DFT results

## orthorhombic BaPdAl in Pbcm, #57
r2SCAN meta-GGA results
real part of the dielectric constant at a wavelength of 633 nm: -4.7
imaginary part of the dielectric constant at a wavelength of 633 nm: 19

## hexagonal Y8CoIn3 in P6_3mc, #186, dilute-limit Cu incorporation
r2SCAN meta-GGA results
remark: it replaces Co; with a chemical potential of -0.69 eV for the replaced atom
impurity solution energy relative to its pure element: -0.48 eV

## SiGe in P-6m2, +1.5% biaxial strain in the (10-10) plane, other dimensions held
HSE06 hybrid DFT results
calculated min. direct gap: 1.360 eV
total energy per atom referenced to zero strain: 6.099 meV per atom
average in-plane normal stress (+ tensile, − compressive): 3.087 GPa

## monoclinic Fe3Cl8 in C2/m, #12
r2SCAN+U+rVV10 shifted to the HSE06 gap results
calculated absorption onset relative to the band gap: 0.02 eV
absorption threshold for vertical transitions at α = 10 μm⁻¹: 2.65 eV
optical absorption coefficient for vertical transitions at a wavelength of 589 nm: 0.00 per μm
η_max of an ideal 0.5 μm thick solar cell (direct transitions only): 8.0 %

## cubic Ba4Ga6O12S in I-43m, #217
r2SCAN meta-GGA results
Vzz at the Ba nucleus: -0.20 ×10²¹ V/m²
electric field gradient asymmetry η at the barium nucleus: 0.00
magnitude of the Ba quadrupole coupling constant: 1.16 MHz
highest Ba NQR frequency: 0.581 MHz
Vzz at the Ga nucleus: 3.93 ×10²¹ V/m²
electric field gradient asymmetry η at the gallium nucleus: 0.00

## orthorhombic Ta4Zn3 in Pnma, #62, treated as non-magnetic
r2SCAN meta-GGA results
calculated band gap Eg: 0.00 eV

## Sr2Ni5PdSn in Cm
optB86b-vdW results
calculated band gap Eg: 0.00 eV

## orthorhombic La2Mg4PdAu in Amm2, #38
r2SCAN meta-GGA results
plasma frequency ωp: 3.17 eV
rms Fermi velocity ⟨v_F²⟩^(1/2): 4.39 ×10⁵ m/s
ρ0 × λ: 22.9 ×10⁻¹⁶ Ω m²
lowest Drude plasma frequency: 2.67 eV
Drude plasma energy (maximum over directions): 3.98 eV
product of bulk resistivity and mean free path (ρ0λ) along the optimal axis: 15.3 ×10⁻¹⁶ Ω m²